HSE06 run on orthorhombic YF3, Ru_i diffusion, +1 charge state, unpaired electrons: 1 finished: migration barrier (along [0 1 0]) = 1.54 eV
r2SCAN run on La2O3 in P-3m1, Mo migration by the interstitial mechanism, hexagonal, charge +6 finished: migration barrier (within the (0 0 1) plane) = 1.58 eV, upper bound on the migration barrier (in all three dimensions) = 2.69 eV